DFT results

HSE06 + spin-orbit coupling predicts that electrons in the conduction band of Sc2S3 (Fddd) has a maximum PF/τ at room temperature of 12 ×10¹⁰ W/(m K² s), a maximum PF/τ at 600 K of 30 ×10¹⁰ W/(m K² s) and a maximum PF/τ at 900 K of 47 ×10¹⁰ W/(m K² s).
r2SCAN + spin-orbit coupling gives electrons in the conduction band of CaVF7 (P21/m) (remark: The electrons are so heavy that they may hop rather than move in bands, which the calculation assumes) a maximum PF/τ at room temperature of 6.9 ×10¹⁰ W/(m K² s), a maximum PF/τ at 600 K of 5.7 ×10¹⁰ W/(m K² s) and a maximum PF/τ at 900 K of 4.3 ×10¹⁰ W/(m K² s).
DFT-HSE06 gives mobile holes (h⁺) in HoHO (F-43m) a maximum PF/τ at room temperature of 64 ×10¹⁰ W/(m K² s), a maximum PF/τ at 600 K of 130 ×10¹⁰ W/(m K² s) and a maximum PF/τ at 900 K of 160 ×10¹⁰ W/(m K² s).
HSE06 + spin-orbit coupling predicts that mobile holes (h⁺) in BaAgScSe2S (Cmcm) has a maximum PF/τ at room temperature of 4.3 ×10¹⁰ W/(m K² s), a maximum PF/τ at 600 K of 14 ×10¹⁰ W/(m K² s) and a maximum PF/τ at 900 K of 26 ×10¹⁰ W/(m K² s).
r2SCAN + spin-orbit coupling gives holes in Bi12GeO20 (I23) a maximum PF/τ at room temperature of 10 ×10¹⁰ W/(m K² s), a maximum PF/τ at 600 K of 20 ×10¹⁰ W/(m K² s) and a maximum PF/τ at 900 K of 23 ×10¹⁰ W/(m K² s).
r2SCAN + spin-orbit coupling predicts that electrons in Y2Te4O11 (C2/c) has a maximum PF/τ at room temperature of 11 ×10¹⁰ W/(m K² s), a maximum PF/τ at 600 K of 17 ×10¹⁰ W/(m K² s) and a maximum PF/τ at 900 K of 20 ×10¹⁰ W/(m K² s).
r2SCAN + spin-orbit coupling predicts that mobile holes (h⁺) in Ce(AsO4)F (Pnma) has a maximum PF/τ at room temperature of 6.2 ×10¹⁰ W/(m K² s) and a maximum PF/τ at 600 K of 10 ×10¹⁰ W/(m K² s).
r2SCAN + spin-orbit coupling gives electrons in Sr2OTe (P4/nmm) a maximum PF/τ at room temperature of 3.2 ×10¹⁰ W/(m K² s), a maximum PF/τ at 600 K of 8.8 ×10¹⁰ W/(m K² s) and a maximum PF/τ at 900 K of 15 ×10¹⁰ W/(m K² s).